Simulation summary

rev-vdW-DF2 predicts that Bi-site Pb in Bi-Pd compound Bi₂Pd (space group Pa-3, cubic) (on 1 of 16 sublattice sites) has a DOS near E_F (about ±0.4 eV) of 0.483 states/eV per atom.